DFT results

At the r2SCAN meta-GGA level, Cu2MgO4 (Pca21) shows a cell volume (Z = 4) of 280.6 Å³ and a volume per atom of 10.02 Å³.

According to PBEsol+D3(BJ), B2C2Mg (#140) has a cell volume of 175.2 Å³ and a number of formula units Z of 4.

According to SevenNet-l3i5 (machine-learned potential), AgHgLi6 (#123) has a cell volume of 139.0 Å³ and a number of atoms in the cell of 8.

According to HSE06 hybrid DFT, Cd2Se3Te2Zn3 (#8) has a cell volume of 552.3 Å³ and a number of formula units Z of 2.

According to MACE-MPA-0 (machine-learned potential), GaN2Y (#164) has a cell volume of 147.9 Å³, a number of formula units Z of 3 and a volume per atom of 12.32 Å³.

According to r2SCAN meta-GGA, Co3NiSi8 (Pm-3m) has a cell volume (12 atoms) of 150.9 Å³.

At the MACE-MPA-0 (machine-learned potential) level, As2CaO8Ti (#147) (remark: doubtful) shows a cell volume (12 atoms) of 169.0 Å³.

At the r2SCAN+U level, Mg30FeVO32 (P4/mmm) shows a cell volume (64 atoms) of 599.0 Å³.

According to r2SCAN+rVV10, MoS4W (#59) has a cell volume of 219.5 Å³ and a number of formula units Z of 2.

At the PET-OMAD-S (machine-learned potential) level, PdPtSi2 (#31) shows a cell volume of 117.6 Å³ and a number of formula units Z of 2.

According to r2SCAN meta-GGA, CoNi5 (#65) has a cell volume (12 atoms) of 126.7 Å³.

At the r2SCAN meta-GGA level, Ca3Y3AsP2S3 (Cm) shows a cell volume (24 atoms) of 567.5 Å³.

At the DFT-LDA level, AuIn3 (P42/mnm) shows a cell volume (16 atoms) of 402.0 Å³ and a volume per atom of 25.12 Å³.

At the SevenNet-0 (machine-learned potential) level, AgAlCu (#164) shows a cell volume of 89.12 Å³ and a number of formula units Z of 2.

At the r2SCAN meta-GGA level, MoN2Ti3 (#44) shows a cell volume of 149.6 Å³ and a number of formula units Z of 2.

According to PET-OMAD-S (machine-learned potential), C2SiTi (#115) has a cell volume (Z = 2) of 92.96 Å³ and a volume per atom of 11.62 Å³.